DFT results

Formula; Symmetry; System; Method; Remark; Result; measured
α-anhydrous magnesium sulfate; -; -; r²SCAN; -; "temperature derivative of the conduction band minimum energy at 300 K without thermal expansion -0.46 meV/K; zero-point shift ΔE_CBM excluding lattice expansion -329 meV; fixed-lattice ΔE_CBM(300 K) -400 meV"; -
monoclinic Ga2Ag2Se3S; #5; nitrogen replacing sulfur, growth conditions most conducive to defect formation; r²SCAN with HSE06 band edges; -; formation energy ΔE_f with the Fermi level at the center of the bandgap 2.38 eV; -
a-SiAlON (26.1 at.% Si, 13.5 at.% Al, 36.2 at.% O and 24.2 at.% N); -; -; r²SCAN with HSE06's shift; a learned potential made the glass; "calculated Tauc gap 5.164 eV; refractive index at 633 nm 1.760"; -
La2AgAl6Si4; R-3m; -; r²SCAN; -; "real dielectric function ε_1(633 nm) 7.0; ε_2 at 633 nm 19"; -
triclinic C20H28S4; #2; -; r²SCAN+rVV10; -; "24 component of the elastic stiffness tensor in Voigt notation 2.1 GPa; 25 component of the elastic stiffness tensor in Voigt notation -0.2 GPa; 26 component of the elastic stiffness tensor in Voigt notation -2.0 GPa; 34 component of the elastic stiffness tensor in Voigt notation -1.7 GPa; 35 component of the elastic stiffness tensor in Voigt notation 2.2 GPa; 36 component of the elastic stiffness tensor in Voigt notation 1.2 GPa"; -
Cu3Au(111)/litharge-type SnO(001); -; -; r²SCAN+rVV10; this method failed a lab check: a work of adhesion's change between two substrates; "W_sep 1.16 J/m^2; metal–substrate work of adhesion W_a (not exceeding 2σ_metal) 1.16 J/m^2; wetting angle θ 107 deg"; -
Mg2Ta2Ir3; R-3m; -; r²SCAN; -; "Bader partial charge averaged over Mg sites 1.56 e; Bader partial charge averaged over Ta sites 1.53 e; Bader partial charge averaged over Ir sites -2.06 e"; -
rock-salt InAs; Fm-3m; (110) surface, 16.0 Å film; PBEsol; -; work function 4.6 eV; InAs (F-43m): work function = 4.9 eV (single crystal, (110) face, cleaved facet)
orthorhombic FeHfB4; #55; -; r²SCAN; -; "number of electrons in occupied 5d states per Hf atom 2.9; barycentre of the filled part of the Hf 5d band referenced to the Fermi energy -4.69 eV; number of electrons in occupied 3d states per Fe atom 6.8; barycentre of the filled part of the Fe 3d band referenced to the Fermi energy -2.56 eV; number of electrons in occupied 2p states per B atom 2.6; barycentre of the filled part of the B 2p band referenced to the Fermi energy -5.70 eV"; -
orthorhombic SbTaO4; #36; -; r²SCAN; -; effective mass of electrons 0.82 m0; -
orthorhombic Sn2Al3IrScY2; #38; -; SevenNet-0 (machine-learned potential); without LO-TO splitting; ω_max(Γ) 330 cm^-1; -
trigonal AlGa4InN6; #156; -; PET-OMAD-S (machine-learned potential); -; "Voigt–Reuss–Hill shear modulus 90.21 GPa; VRH-averaged elastic modulus E 229.9 GPa; c11 296.0 GPa; c12 115.6 GPa; c13 89.03 GPa; c33 350.8 GPa"; -
VI2; P-3m1; -; HSE06; -; calculated electronic band gap of a single layer 3.87 eV; -
orthorhombic CaSr2P2; #72; native phosphorus interstitial, growth conditions most conducive to defect formation; r²SCAN+rVV10 with HSE06 band edges; further charges may be stable; "defect formation energy at the valence band maximum (q = +3) 1.87 eV; defect formation energy at the valence band maximum (q = +2) 1.47 eV; defect formation energy at the valence band maximum (q = +1) 1.46 eV; defect formation energy at the valence band maximum (q = -1) 2.75 eV; defect formation energy at the valence band maximum (q = -2) 4.97 eV; defect formation energy at the valence band maximum (q = -3) 7.64 eV"; -
YbZnIn; P63/mmc; -; r²SCAN; -; "number of electrons in occupied 5d states per Yb atom 2.1; barycentre of the filled part of the Yb 5d band referenced to the Fermi energy -2.99 eV; number of electrons in occupied 4f states per Yb atom 13.7; barycentre of the filled part of the Yb 4f band referenced to the Fermi energy -0.32 eV; number of electrons in occupied 3d states per Zn atom 9.9; barycentre of the filled part of the Zn 3d band referenced to the Fermi energy -7.45 eV"; -
rhombohedral CuFeSbAsSe6; #146; -; PBEsol; -; formation energy from the elements -0.1 eV/atom; -
orthorhombic Al4CaTe7; #31; -; r²SCAN+rVV10; -; "average phonon frequency of the Ca atoms 127 cm^-1; average phonon frequency of the Al atoms 282 cm^-1; average phonon frequency of the Te atoms 98 cm^-1"; -
monoclinic tetraarsenic pentasulfide; #4; -; r²SCAN+rVV10; -; formation energy from the elements -0.1 eV/atom; -
tetragonal Nb3Ta2HfC6; #99; -; HSE06; -; calculated E_g 0.0 eV; -
La5YSn3; P63/mcm; -; r²SCAN; -; g(E_F) 0.67 per eV per atom; -
La2Mg16Ru; R3m; -; r²SCAN; -; "number of electrons in occupied 5d states per La atom 2.9; barycentre of the filled part of the La 5d band referenced to the Fermi energy -1.42 eV; number of electrons in occupied 4f states per La atom 0.2; barycentre of the filled part of the La 4f band referenced to the Fermi energy -1.27 eV; number of electrons in occupied 4d states per Ru atom 7.9; barycentre of the filled part of the Ru 4d band referenced to the Fermi energy -1.68 eV"; -
tetragonal Sn2V5Ti; #115; tantalum replacing titanium, 1-in-4 replacement; r²SCAN; -; "lattice constant a 5.016 Å; cell parameter along the c axis 4.931 Å; mean dopant-site bond length (CN = 2) 2.480 Å; change in average atomic volume 0.332 %"; -
LaMoO4; I41/a; -; GW (G0W0 from r²SCAN); -; "absolute energy difference between the majority- and minority-spin VBMs 3.57 eV; magnitude of the conduction-band-edge exchange splitting 0.18 eV; renormalisation factor Z at the valence-band maximum 0.72; Z_CBM 0.73"; -
NSe2; P1; -; r²SCAN+rVV10; -; "24 component of the elastic stiffness tensor in Voigt notation 0.4 GPa; 25 component of the elastic stiffness tensor in Voigt notation -1.2 GPa; 26 component of the elastic stiffness tensor in Voigt notation -0.2 GPa; 34 component of the elastic stiffness tensor in Voigt notation 0.1 GPa; 35 component of the elastic stiffness tensor in Voigt notation 0.6 GPa; 36 component of the elastic stiffness tensor in Voigt notation -0.5 GPa"; -
monoclinic TeSe2; #12; (111) face, terminated by half a plane of TeSe2 over TeSe2, from the bulk band edges; HSE06; -; valence band maximum below the vacuum level 5.2 eV; -
tetragonal AlInAg2Te4; #82; silver-site vacancy, on the 2c site with fractional coordinates (0, 0.5, 0.25); r²SCAN+rVV10 with HSE06 band edges; -; "(-/0) charge transition level above the VBM 0.05 eV; (-/0) charge transition level below the CBM 1.48 eV"; -
triclinic Hf3Lu4O12; #2; zirconium replacing lutetium, 2i Wyckoff site with reduced coordinates (0.39, 0.7, 0.87); HSE06; further charges may be stable; "(-/+) charge transition level above the VBM 5.34 eV; (-/+) charge transition level below the CBM 0.85 eV; (3-/-) charge transition level above the VBM 5.65 eV; (3-/-) charge transition level below the CBM 0.55 eV"; -
hexagonal Cu4NiY; #187; (10-11) face, terminated by YCu2 over Ni and, on the other side, terminated by Cu over Cu and Ni; r²SCAN; -; "mean surface excess energy per unit area 1.73 J/m^2; average of the principal surface stresses (mean of both faces, tension positive) 1.5 N/m"; -
CdZnTe2(001) [zincblende (100)]/AgInTe2(001) interface, fit 4; -; -; HSE06; not checked against measurements; "valence band offset ΔE_v (positive if lower in AgInTe2) -0.28 eV; conduction band offset ΔE_c (positive if lower in AgInTe2) 0.45 eV"; -
trigonal Sr2SH2; #164; +2.25% shear, axes [1-100] and [0001]; vdW-DF-cx; -; "E_strain 1.074 meV atom⁻¹; τ 0.732 GPa"; -
monoclinic CoFe3; #11; -; r²SCAN; -; "Bader partial charge averaged over Fe sites 0.05 e; Bader partial charge averaged over Co sites -0.14 e"; -
cubic PaTlO3; #221; -; r²SCAN, harmonic; -; "r2SCAN wavenumber of the lowest Γ-point optical phonon (negative when imaginary) 52 cm^-1; r2SCAN maximum zone-center phonon frequency without the nonanalytic correction 408 cm^-1; r2SCAN minimum phonon frequency ω_min over cell-doubling modes (< 0 if imaginary) 43 cm^-1; softest unstable phonon frequency calculated with the r2SCAN functional (negative, or 0 if there is none) 0 cm^-1; highest phonon frequency calculated with r2SCAN 798 cm^-1; first moment of the normalized r2SCAN phonon density of states 216 cm^-1"; -